Calculated properties

When tetragonal ScZrV2Sb2 (I4mm, No. 107) is calculated with r2SCAN, the reflectance (450 nm) is 44 %, the reflectance (550 nm) is 46 %, the reflectance (633 nm) is 50 % and the reflectance (650 nm) is 51 %.